Simulation summary

Within r2SCAN, Li7Nb9O18 (Cm, no. 8) (treated as non-magnetic) is found to have a density of 5.55 g/cm^3, a cohesive energy per atom of 6.12 eV per atom and a DOS at the Fermi level of 0.123 per eV per atom.
Within r2SCAN, ScNiAlN (P4/nmm, no. 129) is found to have a ρ × λ (worst axis) of 21.8 ×10⁻¹⁶ Ω m².